CuAl4 (R-3m, rhombohedral) by EAM (force field) => unit cell volume (hexagonal axes, 15 atoms) 236.2 Å³
Fe14AlSi (Cmmm, orthorhombic) by DFT (r2SCAN) (remark: doubtful) => unit cell volume 376.1 Å³, number of atoms in the cell 32
CsNbW2O9 (Cmm2) by hybrid DFT (HSE06) => unit cell volume 376.7 Å³, number of formula units Z 2
Lu2SbTe (C2/m, monoclinic) by HISS => unit cell volume 222.6 Å³, number of atoms in the cell 8
Al2B (P-3m1, trigonal) by PET-OMat-S (machine-learned potential) => unit cell volume (Z = 2) 76.95 Å³
MgSc2Ti (P4/mmm) by DFT (PBEsol) => unit cell volume 85.19 Å³, number of formula units Z 1
NiGe4 (P3_121, trigonal) by DFT (r2SCAN) => unit cell volume (15 atoms) 249.8 Å³
Hf3C2N (Immm, orthorhombic) by DFT (r2SCAN) => unit cell volume (12 atoms) 146.3 Å³
FeCo2Pt (P2/m, monoclinic) by DFT (PBEsol) => unit cell volume (Z = 1) 48.43 Å³, volume per atom 12.11 Å³
InCoO3 (P6_3/mmc, hexagonal) by MACE-MPA-0 (machine-learned potential) => unit cell volume (Z = 2) 121.5 Å³, volume per atom 12.15 Å³
HgS (R3m, rhombohedral) by Stillinger-Weber (force field) => unit cell volume (hexagonal axes, 36 atoms) 904.5 Å³, volume per atom 25.13 Å³
MgZnS2 (P3m1, trigonal) by MS1 => unit cell volume 85.48 Å³, number of atoms in the cell 4, volume per atom 21.37 Å³
ZrCrGaC (P3m1, trigonal) by hybrid DFT (HSE06) => unit cell volume 234.6 Å³, number of formula units Z 4
Nb3CrC3 (R3m, rhombohedral) by MACE-MPA-0 (machine-learned potential) => unit cell volume (hexagonal axes, Z = 3) 243.0 Å³, volume per atom 11.57 Å³
BaSrGa2F10 (Imm2, orthorhombic) by DFT (r2SCAN) (remark: doubtful) => unit cell volume 439.2 Å³, number of formula units Z 2
Sc2ZrNiCu2Al3 (Amm2, orthorhombic) by DFT (r2SCAN) => unit cell volume (18 atoms) 293.6 Å³